Simulation summary

* La3NiZn3 in Imm2, orthorhombic: r2SCAN conventional cell volume (14 atoms) 342.2 Å³